{"compound": "Ag₂Bi₄Sr₃", "space_group": "No. 12", "method": "r2SCAN+rVV10", "energy above the convex hull [meV/atom]": 72, "cohesive energy (E_coh) [eV atom⁻¹]": 3.13, "electronic density of states at the Fermi level N(EF) [per eV per atom]": 0.09, "band-structure Sommerfeld coefficient γ_band [mJ/(mol K²)]": 1.89, "density [g/cm³]": 7.80, "formation energy per atom including spin-orbit coupling [eV atom⁻¹]": -0.639}